Simulation summary

Zn9Ag2Gd (P63/mmc, no. 194) by PBE+U -> unit cell volume (24 atoms) 398.2 Å³
Bi2SrBaO6 (Cm, no. 8) by PBEsol -> unit cell volume 319.3 Å³, number of formula units Z 2
M-type yttrium tantalate by PBEsol -> unit cell volume (Z = 4) 289.8 Å³
Ca3SrSb4S8F4 (P1, no. 1) by r²SCAN+rVV10 -> volume of the unit cell 846.4 Å³, number of atoms in the cell 40
VCuRb2S4 (Fddd, no. 70) by r²SCAN+rVV10 -> unit cell volume 1657 Å³, number of formula units Z 8
BAlN2 (P-4m2, no. 115) by rSCAN -> conventional cell volume 32.10 Å³, number of atoms in the cell 4, volume per atom 8.026 Å³
TaNb2Au3 (P4/mmm) by PBEsol -> cell volume 101.8 Å³, number of atoms in the cell 6
hexagonal lithium zinc antimonide (P63mc, no. 186) by PBE -> unit cell volume (Z = 2) 124.4 Å³, volume per atom 20.74 Å³
GaPdF7 (P21/c, no. 14) by r²SCAN+rVV10 -> cell volume (36 atoms) 418.3 Å³
NaIrO2 (R-3m) by r²SCANh -> cell volume (hexagonal axes, Z = 3) 131.6 Å³
PdNbTi (P-3m1, no. 164) by r²SCAN -> cell volume V (Z = 2) 96.42 Å³
InS (indium monosulfide) (I4/mcm, no. 140) by vdW-DF -> cell volume V (Z = 8) 461.6 Å³
ZrSi5C3Ge3 (Pm, no. 6) by revPBE -> unit cell volume 191.2 Å³, number of atoms in the cell 12
SnGe (P63mc, no. 186) by PBE -> unit-cell volume 119.9 Å³, number of formula units Z 2
TaWC2 (Pmm2) by PBEsol -> unit cell volume 43.22 Å³, number of formula units Z 1
B5N2As2Sb (R3m, no. 160) by PBEsol -> unit cell volume (hexagonal axes, Z = 3) 340.2 Å³, volume per atom 11.34 Å³
BiKSSe (P2/m, no. 10) by PET-OMAD-S+D3(BJ) (machine-learned potential) -> unit cell volume (Z = 2) 215.0 Å³
Ti3Nd2BaO10 (P21/m, no. 11) by r²SCAN+D4 (remark: it relaxed far from the starting structure) -> volume of the unit cell 835.2 Å³, number of atoms in the cell 64
In5NP2As2 (R3m) by GAM -> cell volume (hexagonal axes, 30 atoms) 782.5 Å³, volume per atom 26.08 Å³
Zn6S2Se3Te (Pm) by PET-MAD-S 1.6 (machine-learned potential) -> unit cell volume (12 atoms) 270.6 Å³
Cd2SbI (I-42d, no. 122) by PBEsol -> cell volume 586.7 Å³, number of atoms in the cell 16
FeCoCsO4 (I-4, no. 82) by r²SCAN+U+rVV10 -> unit cell volume (14 atoms) 272.0 Å³
Cu2TiMg (Fm-3m, no. 225) by TM -> unit cell volume 226.9 Å³, number of atoms in the cell 16, volume per atom 14.18 Å³
MoNbHf4C6 (Amm2, no. 38) by r²SCAN -> unit-cell volume (Z = 2) 283.6 Å³